Crystal; Space group; Theory; Mean atomic volume [A^3/atom]
Rb3CrN3; Cmcm; r²SCAN; 21.3
K2 Nb1 Te8 Zr11; Cmmm; r²SCAN; 28.7